Simulation summary

- La2PdCuGe2 in P-6m2, hexagonal, at 1.5 GPa: DFT-PBEsol average DOS within approximately ±0.2 eV of the Fermi level 0.681 states/eV per atom
- CaNiCoF6 in P4_2nm, tetragonal: r2SCAN+U net magnetic moment μ 0.11 μ_B/atom
- GdB2 on β-Ga2O3(001): DFT-r2SCAN interface energy -2.80 J m⁻²
- Rb4AuSb in C2/c, 121Sb Mössbauer spectrum: DFT-r2SCAN antimony isomer shift referenced to InSb 0.60 mm/s, Sb Mössbauer quadrupole coupling constant e²qQ -2.53 mm/s, zz component of the Sb electric-field-gradient tensor in its principal axis system 5.78 ×10²¹ V/m², (V_xx − V_yy)/V_zz at the Sb site 0.35
- RhGa3 in P42/mnm, Ga and Rh on each other's sites, charge: 0: DFT-r2SCAN formation energy of a close antisite pair 0.97 eV
- Sc6CN2S3 in C2/m, monoclinic: DFT-HSE06 computed energy gap 0.00 eV
- Ir2S3 in Pbcn, orthorhombic: DFT-r2SCAN electron effective mass for density of states calculations 2.2 m₀, N_C (300 K) 8.2e+19 per cm³, energy distance from the lowest conduction band to the next 0.00 eV, effective mass of a hole (m*_h) 1.0 m₀, valence-band density-of-states effective mass 1.2 m₀, valence-band effective DOS at 300 K 3.4e+19 per cm³
- Sr6BiFe(BO3)6 in R-3, rhombohedral: r2SCAN+U elastic modulus c15 6.4 GPa
- CaIn2Te4 in I4/m, tetragonal: r2SCAN+rVV10 centroid of the occupied Te 5p PDOS (E_VBM = 0) -1.62 eV
- ordered Cd0.5Zn0.5Te in P3m1, trigonal: DFT-r2SCAN (remark: signs depend on the cell's orientation) second-harmonic generation coefficient d33 78.2 pm/V, second-harmonic generation coefficient d31 -22.6 pm/V, second-harmonic generation coefficient d22 -3.62 pm/V
- CeCu4Al2 in I4/mmm, tetragonal: DFT-r2SCAN maximum on-site magnetic moment 0.72 Bohr magnetons, μ_0M_s 0.00 T, magnitude of the spin polarisation P at the Fermi energy 0.00 %
- WSi2 on Si(110), with segregated Au: DFT-r2SCAN interface energy 1.59 J m⁻²
- Rb2CrH5 in P4/mmm, tetragonal, neutral missing hydrogen atom (2-fold site), 32-atom cell, from the pure elements: TM (remark: not the ground state; doubtful: it includes the strain energy of another functional's geometry) formation energy E_f 1.05 eV
- CaSn2F6 in P-1, F vacancy, site 2i at 0.14 0.92 0.4: r2SCAN+rVV10 with HSE06 band edges unpaired electron number in the q = +1 state 0.00, unpaired electron number in the q = 0 state 1, unpaired electron number in the q = -1 state 0.00
- Sr2Ge2Se5 in P2_1/c, monoclinic, sulfur-for-selenium substitution, site 4e at 0.32 0.51 0.29, in the growth that favours it most: r2SCAN+rVV10 with HSE06 band edges (remark: further charges may be stable) formation energy (charge 0, Fermi level at VBM) 0.00 eV, formation energy (charge -1, Fermi level at VBM) 2.46 eV, formation energy (charge -2, Fermi level at VBM) 4.82 eV, formation energy (charge -3, Fermi level at VBM) 7.24 eV
- SrMn2PN2 in P21: DFT-r2SCAN zz component of the Sr electric-field-gradient tensor in its principal axis system 7.15 ×10²¹ V/m², (V_xx − V_yy)/V_zz at the Sr site 0.47, magnitude of C_Q(Sr) 52.7 MHz, maximum strontium nuclear quadrupole resonance (NQR) frequency 8.62 MHz, zz component of the P electric-field-gradient tensor in its principal axis system -3.53 ×10²¹ V/m², (V_xx − V_yy)/V_zz at the P site 0.58